Simulation summary

MgCu₂SiSeS₃ (space group Cm), at 300 K | r2SCAN | lattice thermal conductivity κ_L in the a direction: 5.5 W/(m K) | phonon thermal conductivity along b: 5.7 W/(m K) | lattice thermal conductivity along the c axis: 5.2 W/(m K)
PaAgCsTe₄ (space group P2₁/m) | r2SCAN+rVV10 | PDOS(E_F) of silver 4d orbitals per eV per atom of Ag: 0.016 | PDOS(E_F) of protactinium 6d orbitals per eV per atom of Pa: 0.050 | PDOS(E_F) of protactinium 5f orbitals per eV per atom of Pa: 0.91 | PDOS(E_F) of tellurium 5s orbitals per eV per atom of Te: 0.004 | PDOS(E_F) of tellurium 5p orbitals per eV per atom of Te: 0.077
Au₄Sr₃Ba (space group Im3̄m) | r2SCAN | reflection dip wavelength λ_dip: 460 nm | reflectivity at the dip: 15 %
PtPdBaAs₂ (space group I4/mmm) | r2SCAN | modulus of elasticity in shear: 41.0 GPa | Young modulus: 107 GPa | Poisson ratio: 0.31 | mass per unit volume: 9.25 g/cc | bulk modulus of elasticity: 94.2 GPa | universal elastic anisotropy index: 0.04
strontium diiodide (space group R3̄m), two-dimensional (2D) nanosheet, 1 layer | mBEEF | E_vac − E_CBM: 2.39 eV
HgCa₂Sb (space group Amm2) | r2SCAN+rVV10 | E_f: -0.93 eV per atom
ZnIn2GeO6 (space group R3) | HSE06 | computed electronic band gap: 3.25 eV
Rb6ZnFeO5 (space group Cm) | r2SCAN+U | number of electrons in occupied 4p states per Rb atom: 5.9 | normalized first moment of the occupied Rb 4p projected density of states about the VBM: -11.25 eV | number of electrons in occupied 3d states per Zn atom: 9.9 | normalized first moment of the occupied Zn 3d projected density of states about the VBM: -5.62 eV | number of electrons in occupied 3d states per Fe atom: 6.1 | normalized first moment of the occupied Fe 3d projected density of states about the VBM: -3.28 eV
indium monobismuthide(112̄0) surface (space group P6̄m2), 8.6 Å film | HSE06 | electron work function: 4.17 eV
LiKSi₂O₅ (space group P2₁) | r2SCAN | C11: 93.1 GPa | C12: 30.6 GPa | C13: 12.9 GPa | C22: 121 GPa | C23: 19.5 GPa | C33: 80.6 GPa
Au₃PdY₄ (space group Pmm2) | r2SCAN | DOS at E_F: 0.64 per eV per atom
Y₂CaSr (space group P4mm) | r2SCAN | E_f: 0.10 eV per atom
Re₂MoNaO₆ (space group P1) | r2SCAN | V/N: 11.7 Å³ per atom
NaUBrCl4 (space group C2/m) | r2SCAN+U | DOS effective mass m_d* of the conduction band: 12 m₀ | conduction-band effective DOS at 300 K: 1.1e+21 per cm³ | energy of the next same-spin conduction band above the lowest conduction band: 0.01 eV | energy offset to the CBM of the other spin channel: 0.97 eV | valence-band hole effective mass: 23 m₀ | density-of-states mass m_d* for holes: 11 m₀
hexagonal manganese monoantimonide | r2SCAN (remark: without LO-TO splitting) | maximum zone-center phonon frequency (no LO-TO splitting): 236 cm^-1
Ti3Zn2In (space group P4/mmm) | r2SCAN | closest Ti–Zn contact distance: 2.76 Å | nearest-neighbour In–In distance: 2.88 Å
AgBaI₃ (space group C2/m) | r2SCAN+rVV10 | E_above_hull: 43 meV/atom | cohesive energy (E_coh): 3.27 eV per atom | mass per unit volume: 5.18 g/cc | formation energy with SOC: -1.306 eV per atom
Zn₂Ir₄CoSiB₂ (space group P4/mbm) | r2SCAN | computed electronic band gap: 0.00 eV
LiBr (110) (Fm3̄m)/Bi₂O₂Se (103) (I4/mmm) interface, coincidence cell 2 | r2SCAN+rVV10 | interfacial work of separation: 0.594 J m⁻² | minimum interfacial distance: 1.89 Å | interfacial dipole: 0.822 eV
Ga₂Zr₅Sb₂ (space group Cmce) | r2SCAN | number of electrons in occupied 5s states per Sb atom: 1.5 | centre of gravity of the occupied Sb 5s states with respect to the Fermi energy: -9.93 eV | number of electrons in occupied 5p states per Sb atom: 3.6 | centre of gravity of the occupied Sb 5p states with respect to the Fermi energy: -3.21 eV
NbCs₂I₂Cl₄ (space group I4/mmm) | r2SCAN+rVV10 | E_above_hull: 11 meV/atom | cohesive energy (E_coh): 3.58 eV per atom | mass per unit volume: 4.06 g/cc | formation energy with SOC: -1.745 eV per atom
RhCuF₅ (space group C2/c) | r2SCAN+rVV10 | E_above_hull: 135 meV/atom | cohesive energy (E_coh): 3.76 eV per atom | mass per unit volume: 4.99 g/cc
MoAg₃I₂Cl₆ (space group C2/m) | r2SCAN+U+rVV10 | computed electronic band gap: 0.00 eV
CoSeS (space group P2₁3) | PBEsol | density of electronic states g(E) within roughly 0.4 eV on either side of the Fermi level: 0.732 states/eV per atom